Calculated properties

1. Cu11Ir in #189: SevenNet-l3i5 (machine-learned potential) (remark: without LO-TO splitting) highest zone-center phonon 252 cm⁻¹
2. CuInSe2 (101) [I-42d] with a LiCl (100) [Fm-3m] overlayer: r²SCAN+rVV10 with HSE06 band edges valence offset (film less substrate) -3.05 eV, conduction offset (film less substrate) 4.10 eV